Computed values

Compound & Space group & Theory & Result \\
\hline
rhombohedral Ag$_{4}$Ge$_{2}$Te$_{5}$ & R$\bar{3}$m, no. 166 & r2SCAN+rVV10 & average QTAIM charge of Ag 0.14 e; average QTAIM charge of Ge 0.45 e; average QTAIM charge of Te -0.29 e \\
rhombohedral Rh$_{4}$SiP & R$\bar{3}$m, no. 166 & DFT (r2SCAN) & average QTAIM charge of Rh -0.31 e; average QTAIM charge of Si 1.15 e; average QTAIM charge of P 0.09 e \\